First-principles data

| compound | symmetry | measured | theory | result |
|---|---|---|---|---|
| ZrNHCl2 | Pnma | - | r2SCAN+rVV10 | calculated energy band gap 1.32 eV |
| MgGeO3 (magnesium metagermanate) | R-3c | MgGeO3 (ilmenite, R-3): density 4.97 g/cm³ | r2SCAN | density 4.445 g/cm3; average nearest-neighbor distance ⟨dNN⟩ 1.787 Å; cell parameter a 5.117 Å; c-axis lattice parameter 14.32 Å; average Ge-site bond length (3 nearest neighbors) 1.715 Å |